First-principles data

| Compound | Space group | Theory | Result |
|---|---|---|---|
| Ti$_3$CrC$_2$As$_2$ | P3m1 | r2SCAN meta-GGA | cell volume V 103.3 Å³; number of formula units Z 1; volume per atom 12.91 Å³ |
| RuMo$_3$C$_2$N$_2$ | P$\bar{3}$m1 | r2SCAN meta-GGA | unit-cell volume 80.15 Å³; number of formula units Z 1 |
| Li$_3$AcP$_2$ | P$\bar{3}$m1 | HISS | unit cell volume 113.4 Å³; number of formula units Z 1 |
| La$_2$I$_2$Br | R$\bar{3}$m | r2SCAN+rVV10 | unit cell volume (hexagonal axes, 15 atoms) 535.9 Å³ |